| compound | symmetry | theory | total magnetic moment per formula unit [μ_B] |
|---|---|---|---|
| rubidium tetrafluoroborate | I4_1/amd | r2SCAN | 0.00 |
| Li2MoO6Te | R3 | r2SCAN | 0.00 |